Calculated properties

crystal  space group  theory  remark  r2SCAN H2(g) dissociative chemisorption barrier [eV]  final-state energy for H2 dissociation onto adjacent sites (r2SCAN) [eV]  TS energy for H2 bond scission calculated with the r2SCAN meta-GGA [eV]
Cu2HgGeTeSe3(001)  Cm  DFT-r2SCAN  on the first side of (001), next to Cu and Se  1.574  1.51  1.57